First-principles data

Compound	Symmetry	Case	Theory	Result
cubic Mn₃Ge₇	#229	double counting: fixed, bands: pbesol, kelvin: 600	PBEsol+DMFT at 600 K with a fixed double counting, paramagnetic	paramagnet's gap by DMFT 0.0 eV; mass enhancement by DMFT 2.47; electronic heat capacity coefficient γ by DMFT, per formula unit 62.2 mJ/(mol K²); paramagnet's largest lasting local moment along one axis by DMFT 1.17 μB; largest instantaneous local moment along one axis by DMFT 2.20 μB
MnCo4Pb6	Cm	double counting: fixed, kelvin: 600	r²SCAN+DMFT at 600 K with a fixed double counting, paramagnetic	paramagnet's gap by DMFT 0.0 eV; paramagnet's largest lasting local moment along one axis by DMFT 4.02 μB; largest instantaneous local moment along one axis by DMFT 4.09 μB